| Formula | Symmetry | Case | Functional | Result |
|---|---|---|---|---|
| lithium hafnate (Li₂HfO₃) | Cmmm | - | hybrid DFT (HSE06) | κL along the highest-κL direction (BTE, HSE06, 300 K) 17.82 W/(m K) |
| Cs2Cd3Te4 | Ibam | temperature: 300 | hybrid DFT (HSE06) | κL along the highest-κL direction (BTE, HSE06, 300 K) 0.41 W/(m K); average lattice thermal conductivity without isotope scattering at 300 K from the Boltzmann transport equation using HSE06 0.35 W/(m K); relative contribution of four-phonon processes to the scattering of heat-carrying modes at 300 K, from the Boltzmann transport equation with HSE06 23.0 %; phonon mean free path at 50% cumulative lattice thermal conductivity at 300 K (BTE, HSE06) 7.5 nm; κph(300 K) along a from HSE06 Boltzmann transport calculations 0.41 W/(m K); bb component of the lattice thermal conductivity tensor at 300 K (BTE with HSE06 force constants) 0.39 W/(m K) |
| ZnGaPS | R3m | - | hybrid DFT (HSE06) | κL along the highest-κL direction (BTE, HSE06, 300 K) 33.54 W/(m K) |